Calculated properties

Crystal; Symmetry; Method; Net magnetic moment [μB per formula unit]
TiWSi₂O₈; Imm2; SOGGA; 0.36